Calculated properties

## orthorhombic MoRu2Ni2 (space group Fmm2, no. 42)
DFT (LDA) results
average DOS within approximately ±0.4 eV of the Fermi level: 1.249 states/eV per atom

## monoclinic CaMnGe2O7 (space group C2, no. 5)
r2SCAN+U results
valence band edge splitting ΔE_v between spin channels: 0.04 eV
energy of the other spin channel's band edge above the conduction band minimum: 1.52 eV

## tetragonal Ca3YGa4 (space group P4/mmm, no. 123)
DFT-r2SCAN results
minimum yttrium–gallium bond distance d_min: 3.09 Å
minimum calcium–gallium bond distance d_min: 3.14 Å

## monoclinic SrMg11Au (space group C2/m, no. 12)
DFT-r2SCAN results
reflectance at 450 nm: 80 %
reflectance at 550 nm: 80 %
reflectance at 633 nm: 79 %
reflectance at 650 nm: 79 %

## tetragonal Ir2InGa2 (space group I4/mmm, no. 139)
DFT-r2SCAN results
volume-specific absorption cross-section σ_abs/V of a small sphere in H₂O (400–700 nm): 14 μm²/μm³
volume-specific absorption cross-section σ_abs/V of a small sphere in H₂O (700–1350 nm): 3.9 μm²/μm³

## half-Heusler ErNiSb (space group F-43m)
HSE12s results
maximum local spin moment: 3.037 μ_B

## orthorhombic cesium copper tribromide (CsCuBr3) (space group C222_1, no. 20), (001) surface plane, top layer a half-occupied layer of CsBr, then Br, from the bulk band edges
DFT-HSE06 results
conduction band minimum below the vacuum level: 5.19 eV

## cubic CsGeBr3 (space group Pm-3m), (310) surface, ending in half a plane of CsGeBr over 2 Br, from the bulk band edges
DFT-HSE06 results
surface ionisation energy: 4.20 eV

## orthorhombic KNa2AuO2 (space group Pnnm, no. 58)
DFT-r2SCAN results
high-frequency edge of the phonon DOS: 637 cm^-1
ω_LO,max at Γ: 637 cm^-1
phonon band center: 223 cm^-1
equivalent Debye temperature for the first phonon frequency moment: 428 K
width of the widest forbidden frequency range between phonon bands: 152 cm^-1
zero-point energy: 41.5 meV per atom

## trigonal Li2RhO2F (space group P-3m1, no. 164)
SevenNet-0 (machine-learned potential) results
remark: without LO-TO splitting
maximum zone-center phonon frequency (no LO-TO splitting): 434 cm^-1

## Zn3PBr2F (space group Pm)
r2SCAN+rVV10 results
energy spacing of the two uppermost valence bands: 0.48 eV

## rhombohedral Fr4BeBi2 (space group R-3m, no. 166)
DFT-HSE06 results
calculated E_g: 0.76 eV

## monoclinic Na3ScCr2Te6 (space group C2/m, no. 12)
r2SCAN+rVV10 shifted to the HSE06 gap results
RI (long-wavelength limit): 3.10
electronic contribution to the dielectric constant: 9.60
refractive index n (λ = 589 nm): 3.46
static electronic birefringence: 0.464
refractive-index anisotropy at 589 nm: 0.585
threshold energy for direct absorption of 1 per micrometer: 1.44 eV

## tetragonal Ni2Cu (space group I4_1/amd, no. 141), (001) surface plane, d_slab = 20.9 Å
HISS results
remark: doubtful: it includes the strain energy of another functional's geometry
γ_surf: -1.73 J/m2

## SiO2(100) (P4_12_12) grown on cubic AlP(110)
r2SCAN+rVV10 results
shortest interatomic distance across the interface: 1.74 Å

## tetragonal Pd5ZnSe (space group P4/mmm, no. 123)
G₀W₀@r2SCAN results
τ_e at 2 eV (G₀W₀): 9.7 fs
mean free path for inelastic scattering of 2 eV electrons at the G0W0 level: 8.1 nm
mean free path for inelastic scattering of 5 eV electrons at the G0W0 level: 2.12 nm
inelastic lifetime τ of 2 eV holes in the G0W0 approximation: 4.3 fs
hot-hole inelastic mean free path λ_h at 2 eV from one-shot GW: 0.9 nm